Calculated properties

Crystal & Space group & Theory & r2SCAN+SOC band gap [eV] \\
\hline
RbCsGeF$_6$ & No. 149 & r²SCAN+SOC & 6.74 \\
SnIn$_2$Rb$_2$O$_6$ & No. 12 & r²SCAN+SOC & 2.86 \\